GW (G0W0@r2SCAN) run on Cu2GaBSe4 (I-4) finished: quasiparticle weight at valence top = 0.73, quasiparticle weight at conduction bottom = 0.79
GW (G0W0@r2SCAN) run on Cu2BeSnS4 (I-42m) finished: quasiparticle weight at valence top = 0.68, quasiparticle weight at conduction bottom = 0.74